| compound | space group | functional | remark | result |
|---|---|---|---|---|
| Mo1 O6 Ra2 Sr1 | R3̄, rhombohedral | r²SCAN+U | - | total magnetic moment per formula unit 0.00 μB |
| Hf1 O6 Ru1 Sr2 | C2/m, monoclinic | PW91 | another spin order may be lower | magnetic moment 2.0 μB/formula unit |
| B2 Mg1 O6 Sr2 | R3̄m, rhombohedral | DFT (r2SCAN) | - | total magnetic moment per formula unit 0.00 μB |
| C1 Sr1 Ti1 | P4/nmm, tetragonal | DFT (r2SCAN) | the magnetic order is undecided | total magnetic moment per formula unit 0.19 μB |
| Cr2Au5Si | Pbam | DFT (r2SCAN) | not the ground state | total magnetic moment per formula unit 7.71 μB |
| Ca2 Li1 Zn1 | Pmma, orthorhombic | DFT (r2SCAN) | - | net magnetic moment 0.00 μB/formula unit |
| indium(I) bromide | Fm3̄m, cubic | DFT (r2SCAN) | - | net moment 0.00 μB/formula unit |
| Al2 Ge1 Hf1 | I4/mmm, tetragonal | DFT (r2SCAN) | - | total spin moment per formula unit 0.00 μB |
| LaRu4P12 | Im-3 | revPBE+D3 | - | magnetic moment 0.00 μB/formula unit |
| Ca3 Mn1 O6 Rh1 | C2/c, monoclinic | DFT (r2SCAN) | - | magnetic moment per formula unit 0.00 μB |
| vanadium monosulfide | P6₃/mmc, hexagonal | DFT (r2SCAN) | - | net moment m per formula unit 0.00 Bohr magnetons |
| SrSn2S3 | Imm2 | r²SCAN+rVV10 | - | total spin moment 0.00 μB per formula unit |
| Mg1 N1 Y3 | Imma, orthorhombic | r²SCAN+rVV10 | - | total magnetic moment per formula unit 0.00 μB |
| Se1 Si1 Ti1 | Pnma, orthorhombic | r²SCAN+rVV10 | - | magnetic moment 0.00 μB/formula unit |
| Co1 Ir7 Pd4 | C2, monoclinic | DFT-LDA | another spin order may be lower | magnetic moment 2.28 μB per formula unit |
| Al1 In1 S2 | I4/mcm, tetragonal | DFT (r2SCAN) | - | net moment per formula unit 0.00 μB |
| Li3Zn | Pm-3m | DFT (r2SCAN) | - | total magnetic moment 0.00 μB per formula unit |
| Sb3 Zn1 Zr5 | P6₃/mcm, hexagonal | DFT (r2SCAN) | - | net magnetic moment 0.00 μB per formula unit |
| C1 Ca10 O27 P6 | P1, triclinic | DFT (r2SCAN) | - | total spin moment 0.00 μB/formula unit |
| KGdCo2O6 | P4/mmm | DFT (PBEsol) | another spin order may be lower | total magnetic moment 11.20 μB per formula unit |
| Mg2 O3 Sr1 | P3̄m1, trigonal | DFT (r2SCAN) | - | net moment per formula unit 0.00 μB |
| B2 Mn1 W2 | P4/mbm, tetragonal | DFT (PBEsol) | other calculations of this phase find no net moment | magnetic moment per formula unit 1.94 μB |
| Co3 Ni1 Sr4 | Pmm2, orthorhombic | DFT (PBEsol) | another spin order may be lower | net magnetic moment 2.38 μB/formula unit |
| Ba2 Fe1 Mn1 O6 | P4/mmm, tetragonal | hybrid DFT (HSE06) | - | total magnetic moment 7.0 μB per formula unit |